First-principles data

Task: estimate the PET-OMat-S (machine-learned potential) result for In3Ga3N5As [P3m1].
Answer: frequency of the lowest Γ-point optical mode (negative values denote imaginary frequencies) 22.71 cm^-1

Task: estimate the r²SCAN result for Ge3(PO4)F3 [P1].
Answer: bulk modulus 13 GPa

Q: What does PET-OMat-S (machine-learned potential) give for Co2Pt4AuCu [P4mm] (remark: without LO-TO splitting)?
A: The highest Γ-point phonon frequency is 236 cm^-1.

Q: What does HSE06 give for Ba2AgO2F [R-3m]?
A: The modulus of rigidity (Hill average) is 13.51 GPa, the isotropic Young's modulus in the Voigt–Reuss–Hill (VRH) scheme is 37.06 GPa, the C11 is 75.04 GPa, the C12 is 47.63 GPa, the C13 is 34.65 GPa and the C33 is 58.35 GPa.